At the r2SCAN+rVV10 level, Sr2ZnSbP in Cmc21 shows a spontaneous polarisation of 33.6 μC/cm², a switching barrier upper bound of 82.8 meV/atom, a polar well depth upper bound of 52.6 meV/atom, an ideal switching field upper bound of 42.8 MV/cm and a non-polar reference's energy above the crystal of 52.6 meV/atom.

According to r2SCAN, at 0 K, by one route, Rb4La2BiSbF16 in P1 has a spontaneous polarisation of 23.0 μC/cm².

According to r2SCAN+rVV10, ZnSr2P2 in Cmc21, No. 36 has a spontaneous polarisation of 12.3 μC/cm², a switching barrier upper bound of 65.8 meV/atom, a polar well depth upper bound of 65.8 meV/atom, an ideal switching field upper bound of 43.3 MV/cm and a non-polar reference's energy above the crystal of 65.8 meV/atom.